According to DFT (r2SCAN), Mg₄Ga₂N (I4₁/amd, #141) has a resistivity times mean free path along worst axis of 95.2 ×10⁻¹⁶ Ω m². According to r2SCAN+rVV10, amorphous Si94Mg6 oxide (remark: a learned potential made the glass) has a density of 2.19 g/cm³. According to r2SCAN+rVV10, InUBr₆ (C2/m, #12) has a hole mass (at 3° from [101]) of 0.73 m_e, a hole mass (at 7° from [10−1]) of 1.8 m_e and a hole mass (along b) of 23 m_e. According to DFT (r2SCAN), Na2ZnP2O7 (P42/mnm) has an electron density of states mass of 0.50 m_e, an effective density of conduction states at 300 K of 8.8e+18 per cm³, a distance to the next conduction band of 0.98 eV, a hole mass of 2.9 m_e, a hole density of states mass of 3.1 m_e and an effective density of valence states at 300 K of 1.4e+20 per cm³.